Within r²SCAN+U, rubidium lead cobalt fluoride (Rb3Pb2CoF9) in No. 164 is found to have an energy above hull of 44 meV/atom, a density of 5.28 g/cm³ and a formation energy with spin-orbit coupling of -2.616 eV/atom.

Within r²SCAN, potassium lanthanum zirconium oxide (K3La3ZrO8) in No. 166 is found to have an energy above hull of 43 meV/atom, a cohesive energy of 5.89 eV/atom and a density of 4.46 g/cm³.

Within r²SCAN+U, rubidium potassium manganese fluoride (RbKMnF6) in No. 216 is found to have an energy above hull of 7 meV/atom and a density of 3.39 g/cm³.

Within r²SCAN, Y3Si2S8At in No. 15 is found to have an energy above hull of 26 meV/atom, a density of 4.10 g/cm³ and a formation energy with spin-orbit coupling of -1.573 eV/atom.